Crystal; Symmetry; Functional; Result; measured
defect chalcopyrite Ga₂HgS₄; -; PBEsol; "mass per unit volume 5.005 g/cc; average nearest-neighbour interatomic distance 2.322 Å; length of lattice vector a 5.511 Å; c-axis lattice parameter 10.23 Å; average distance from the Hg site to its 4 nearest neighbors 2.539 Å"; density 4.95 g/cm³ (chalcopyrite type), a = 5.49 Å
rhombohedral actinium manganese palladium oxide Ac₂MnPdO₆; #148; r2SCAN+U; saturation magnetization 0.00 T; -
monoclinic gallium iodide GaI₃; #12; r2SCAN+D4; "mass per unit volume 4.17 g/cc; energy above the convex hull of competing phases 13 meV/atom"; GaI3 (monoclinic, P21/c): density 4.5 g/cm³ (298 K)
rhombohedral scandium tin fluoride ScSn₃F₉; #148; r2SCAN, of the electrons alone, at long wavelengths; "n_max − n_min 0.054; RI 1.719"; -